First-principles data

We ran r²SCAN on GePb$_{4}$Sn$_{3}$ (P2, monoclinic) and found that its cell volume is 294.7 Å³, its number of atoms in the cell is 8 and its volume per atom is 36.83 Å³.
We ran GGA-PBE on AuF$_{5}$Li$_{2}$ (Cmcm, orthorhombic) and found that its unit cell volume is 500.2 Å³ and its number of formula units Z is 4.
We ran GGA-PBEsol on W3ZrTi2N6 (P4/mmm) and found that its cell volume V is 120.4 Å³ and its number of formula units Z is 1.
When O$_{2}$V (Cmcm, orthorhombic) is calculated with GGA-PBEsol, the conventional cell volume (Z = 8) is 275.6 Å³ and the volume per atom is 11.48 Å³.
We ran PET-OMat-S (machine-learned potential) on CuGeTa (I4/mmm, tetragonal) and found that its unit-cell volume is 178.9 Å³ and its number of atoms in the cell is 12.
We ran r2SCAN-L on Ag$_{2}$Au (P-3m1, trigonal) and found that its unit-cell volume (3 atoms) is 53.47 Å³.
We ran GGA-PBEsol on BaCaAg2Zn2 (P-3m1) and found that its unit cell volume (6 atoms) is 146.0 Å³.
We ran r²SCAN on Ge$_{3}$Ru$_{4}$V (I4/mmm, tetragonal) and found that its cell volume is 216.5 Å³, its number of atoms in the cell is 16 and its volume per atom is 13.53 Å³.
We ran SCAN+rVV10 on O$_{6}$ScSn$_{2}$Ta (Fm-3m, cubic) and found that its conventional cell volume (40 atoms) is 529.0 Å³.
We ran GGA-PBE on GaInN$_{2}$ (Pmc2$_{1}$, orthorhombic) and found that its unit cell volume is 110.3 Å³ and its number of formula units Z is 2.
We ran r2SCAN+rVV10 on Ca$_{5}$Se$_{6}$Sn (C2/m, monoclinic) and found that its volume of the conventional unit cell (Z = 2) is 627.6 Å³ and its volume per atom is 26.15 Å³.
We ran GGA-PBEsol on BiAgBaS3 (P21/m, no. 11) and found that its conventional cell volume (Z = 2) is 304.6 Å³.
When As$_{2}$CoMgO$_{7}$ (P1, triclinic) is calculated with r2SCAN+U, the unit-cell volume (Z = 1) is 131.1 Å³.
When bct Si (I4/mmm) is calculated with r²SCAN, the volume of the conventional unit cell is 170.2 Å³ and the number of atoms in the cell is 8.
When AuLi$_{2}$Sb (F-43m, cubic) is calculated with r²SCAN, the conventional cell volume (16 atoms) is 280.3 Å³ and the volume per atom is 17.52 Å³.
When W (Im-3m) is calculated with r²SCAN, the unit cell volume is 31.94 Å³ and the number of atoms in the cell is 2.